Computed values

compound  space group  case  method  result  measured
K2BrCl  Cmc21  -  a learned potential, harmonic, on a structure that the potential relaxed and DFT didn't  ratio of the lowest phonon gap's upper edge to its lower (1 if there is no gap) by a learned potential 1; zero-point energy by a learned potential 20.1 meV per atom; vibrational entropy at 298 K by a learned potential 173.6 J/(mol K)  -
YbNiGeF  P4/nmm  -  PBEsol, harmonic, at constant volume  harmonic heat capacity at 298 K by PBEsol 92.8 J/(mol K)  -
KYTe2  R-3m  -  PET-OMAD-S (machine-learned potential)  lowest optical phonon at the zone centre (negative if imaginary) 91.54 cm⁻¹; mean linear thermal expansion coefficient at 300 K 19.62 10⁻⁶/K; mean Grüneisen parameter at 300 K 1.437; heat capacity at constant pressure at 300 K 99.96 J/(mol K); entropy at 298.15 K 177.20 J/(mol K)  -
Ca2AsI  R-3m  -  PET-OMAD-S (machine-learned potential)  mean linear thermal expansion coefficient at 300 K 24.10 10⁻⁶/K; mean Grüneisen parameter at 300 K 1.604; heat capacity at constant pressure at 300 K 99.40 J/(mol K); entropy at 298.15 K 161.72 J/(mol K)  -
Hf3TiH8  I4/mmm  -  PBEsol  mean linear thermal expansion coefficient at 300 K 5.649 10⁻⁶/K; mean Grüneisen parameter at 300 K 1.298; heat capacity at constant pressure at 300 K 117.01 J/(mol K); entropy at 298.15 K 149.8 J/(mol K)  -
PdS  P4_2/mmc  -  PBEsol  lowest optical phonon at the zone centre (negative if imaginary) 110.7 cm⁻¹; mean linear thermal expansion coefficient at 300 K 3.601 10⁻⁶/K; thermal expansion coefficient across the c axis at 300 K 2.161 10⁻⁶/K; thermal expansion coefficient along the c axis at 300 K 6.482 10⁻⁶/K; mean Grüneisen parameter at 300 K 0.581; heat capacity at constant pressure at 300 K 43.84 J/(mol K)  PdS (P42/m): heat capacity = 10.374 cal/(mol K) (298 K)
ZrSiSe  P4/nmm  -  PET-OMAD-S (machine-learned potential)  lowest optical phonon at the zone centre (negative if imaginary) 109.1 cm⁻¹; mean linear thermal expansion coefficient at 300 K 9.522 10⁻⁶/K; mean Grüneisen parameter at 300 K 1.460; heat capacity at constant pressure at 300 K 69.15 J/(mol K); entropy at 298.15 K 82.56 J/(mol K)  -
marcasite-type FeSe2  -  -  PET-OMAD-S (machine-learned potential)  lowest optical phonon at the zone centre (negative if imaginary) 140.6 cm⁻¹; mean linear thermal expansion coefficient at 300 K 9.140 10⁻⁶/K; mean Grüneisen parameter at 300 K 1.457; heat capacity at constant pressure at 300 K 69.03 J/(mol K); entropy at 298.15 K 80.07 J/(mol K)  heat capacity = 72.9 J/(mol K) (298 K), standard entropy = 86.82 J/(mol K) (298 K)
HfPdSi  Pnma  -  PBEsol  lowest optical phonon at the zone centre (negative if imaginary) 104.5 cm⁻¹; mean linear thermal expansion coefficient at 300 K 7.912 10⁻⁶/K; mean Grüneisen parameter at 300 K 1.848; heat capacity at constant pressure at 300 K 68.82 J/(mol K); entropy at 298.15 K 89.31 J/(mol K)  -
Hf3NbC4  Pm-3m  -  PBEsol  mean linear thermal expansion coefficient at 300 K 5.692 10⁻⁶/K; mean Grüneisen parameter at 300 K 1.764; heat capacity at constant pressure at 300 K 152.08 J/(mol K); entropy at 298.15 K 153.44 J/(mol K)  -
rocksalt LiBr  -  -  PBEsol  mean linear thermal expansion coefficient at 300 K 43.57 10⁻⁶/K; mean Grüneisen parameter at 300 K 1.923; heat capacity at constant pressure at 300 K 50.64 J/(mol K); entropy at 298.15 K 72.02 J/(mol K)  linear thermal expansion coefficient = 49 10⁻⁶/K (273 K), Grüneisen parameter = 1.7 (298 K, thermal expansion), heat capacity = 48.94 J/(mol K) (298.15 K), standard entropy = 74.3 J/(mol K) (298 K)
Li2AuSn  F-43m  at p = 16 GPa  PBEsol  lowest optical phonon at the zone centre (negative if imaginary) 168.7 cm⁻¹; mean linear thermal expansion coefficient at 300 K 8.315 10⁻⁶/K; mean Grüneisen parameter at 300 K 1.368; heat capacity at constant pressure at 300 K 87.44 J/(mol K); entropy at 298.15 K 113.08 J/(mol K)  -
AlB2-type NbB2  P6/mmm  -  PBEsol  mean linear thermal expansion coefficient at 300 K 5.615 10⁻⁶/K; mean Grüneisen parameter at 300 K 1.706; heat capacity at constant pressure at 300 K 49.44 J/(mol K); entropy at 298.15 K 39.15 J/(mol K)  linear thermal expansion coefficient = 8 10⁻⁶/K (300 to 1300 K), heat capacity = 48 J/(mol K) (hexagonal), standard entropy = 37.66 J/(mol K) (298 K)
Al3P2Sb  P3m1  -  PBEsol  entropy at 298.15 K 154.02 J/(mol K)  -
Tb5O4I3Cl4  P3  -  r²SCAN+rVV10, harmonic, at constant volume  harmonic heat capacity at 298 K by r2SCAN 355 J/(mol K)  -
Sc2Ir5GaSi2  P4/mbm  element: Sc  a learned potential, harmonic, at constant volume, on a structure that the potential relaxed and DFT didn't  harmonic heat capacity at 298 K by a learned potential 226 J/(mol K)  -